Calculated properties

trigonal RbAlMo2O8 (No. 164) by r2SCAN => unit-cell volume (Z = 1) 200.4 Å³
cubic Ta (No. 225) by r2SCAN => unit-cell volume (4 atoms) 74.83 Å³, volume per atom 18.71 Å³
monoclinic Sr4ZnCdAs4 (No. 8) by r2SCAN => unit-cell volume 563.2 Å³, number of formula units Z 2
ThGeSe (I4/mmm) by r2SCAN => unit-cell volume (12 atoms) 291.0 Å³, volume per atom 24.25 Å³
cubic K2SbNbO6 (No. 225) by r2SCAN => unit-cell volume (Z = 4) 510.4 Å³
monoclinic Mg4Au2In5 (No. 10) by r2SCAN => unit-cell volume (Z = 1) 239.1 Å³
rhombohedral KZr4Te8 (No. 166) by r2SCAN+rVV10 => unit-cell volume (hexagonal axes) 1419 Å³, number of formula units Z 3, volume per atom 36.38 Å³
HfC (R3m) by PBE => unit-cell volume (hexagonal axes) 476.6 Å³, number of atoms in the cell 30
cubic In3NbTe4 (No. 217) by r2SCAN => unit-cell volume (16 atoms) 566.9 Å³
orthorhombic Ge2SSe (No. 59) by MACE-MPA-0 (machine-learned potential) => unit-cell volume (8 atoms) 178.7 Å³
Zr2TaTc4C3 (I4/mmm) by r2SCAN => unit-cell volume (20 atoms) 264.6 Å³
tetragonal Cd4SeSTe2 (No. 82) by HSE06 => unit-cell volume (16 atoms) 496.2 Å³, volume per atom 31.01 Å³
W3MoSe4Te4 (Pm) by rVV10 => unit-cell volume 301.0 Å³, number of formula units Z 1
tetragonal BaPtIrGa2 (No. 119) by MS0 => unit-cell volume (Z = 2) 205.7 Å³, volume per atom 20.57 Å³
monoclinic ZrTi3Co2Ge2 (No. 6) by MS-B86bl => unit-cell volume 124.0 Å³, number of atoms in the cell 8
rutile GeO2 by rigid-ion Morse (force field) => unit-cell volume 56.42 Å³, number of atoms in the cell 6, volume per atom 9.403 Å³
orthorhombic HfMnAl2 (No. 63) by r2SCAN => unit-cell volume 264.3 Å³, number of formula units Z 4
rhombohedral Na3Mn3TaSe8 (No. 166) by r2SCAN => unit-cell volume (hexagonal axes) 1036 Å³, number of atoms in the cell 45
monoclinic CsZnSb2 (No. 14) by r2SCAN => unit-cell volume (16 atoms) 614.4 Å³, volume per atom 38.40 Å³
rhombohedral KNa2LaI6 (No. 146) by B1WC => unit-cell volume (hexagonal axes, Z = 3) 1274 Å³
rhombohedral Sr3VBiO8 (No. 160) by PBEsol => unit-cell volume (hexagonal axes, Z = 3) 596.9 Å³, volume per atom 15.30 Å³
rhombohedral Cs2NaCoF6 (No. 166) by r2SCAN+U => unit-cell volume (hexagonal axes) 1018 Å³, number of atoms in the cell 60
InVCl3 (P63cm) by r2SCAN+rVV10 => unit-cell volume 723.6 Å³, number of formula units Z 6
trigonal BaCu2Se2 (No. 164) by SevenNet-0 (machine-learned potential) => unit-cell volume (5 atoms) 116.6 Å³
β-MoGe2 (No. 139) by MS-PBEl => unit-cell volume (Z = 2) 89.98 Å³
monoclinic Mg3PBrI2 (No. 6) by MACE-MPA-0+D3(BJ) (machine-learned potential) => unit-cell volume (7 atoms) 214.6 Å³, volume per atom 30.65 Å³
hexagonal FrLuTe2 (No. 194) by MS0 => unit-cell volume (Z = 2) 312.4 Å³
trigonal Mn3VF8 (No. 162) by r2SCAN+U => unit-cell volume (36 atoms) 456.1 Å³, volume per atom 12.67 Å³
monoclinic Cs3BAs2 (No. 15) by r2SCAN+rVV10 => unit-cell volume (Z = 4) 919.4 Å³
hexagonal Zr2TiN (No. 194) by r2SCAN => unit-cell volume (8 atoms) 134.5 Å³
monoclinic GdBiO3 (No. 8) by MACE-MPA-0 (machine-learned potential) => unit-cell volume 358.0 Å³, number of formula units Z 4
monoclinic Cs8Ag3AuBi4 (No. 12) by r2SCAN => unit-cell volume (32 atoms) 1422 Å³